Calculations on Cl4 La3 O4 Sb1 (No. 25) with r2SCAN yield an average on-site IFC (La) of 177 N/m, an average on-site IFC (Sb) of 211 N/m, an average on-site IFC (O) of 143 N/m and an average on-site IFC (Cl) of 58 N/m.
Calculations on ordered Mg3In0.8Al0.2 (No. 123) with r2SCAN yield an enthalpy of formation of -0.08 eV/atom.
Calculations on Cu2 Gd1 Zn3 (No. 191) with r2SCAN yield a real part of the dielectric function at 633 nm of -9.3 and an optical dielectric constant (imaginary part, 633 nm) of 13.
Calculations on Ag1 O8 P2 Ru1 (No. 12) with r2SCAN yield a mean Bader atomic volume of silver of 18.3 Å3, a mean Bader atomic volume of ruthenium of 10.0 Å3, a mean Bader atomic volume of phosphorus of 2.9 Å3 and a mean Bader atomic volume of oxygen of 14.3 Å3.